Computed values

1. Hf2RuPdSb2 (I-42d): r²SCAN shifted to the HSE06 gap calculated onset above band gap 0.70 eV, onset of direct absorption at 10 per μm 1.99 eV, direct absorption at 589 nm 15 per μm, efficiency of an ideal solar cell 0.5 μm thick by direct absorption 17.0 %
2. Ba2RhO3F (P4/nmm, no. 129): r²SCAN shifted to the HSE06 gap calculated onset above band gap 0.63 eV, onset of direct absorption at 10 per μm 2.31 eV, direct absorption at 589 nm 0.00 per μm, efficiency of an ideal solar cell 0.5 μm thick by direct absorption 12.4 %